Within r2SCAN meta-GGA, a Si<sub>Sc</sub>-V<sub>O</sub> pair in C-type Sc<sub>2</sub>O<sub>3</sub> is found to have a lowest calculated energy vs. the NN pair (charge +3, separation 4.65 Å) of 1.34 eV and a lowest calculated energy vs. the NN pair (charge +3, separation 4.8 Å) of 0.46 eV.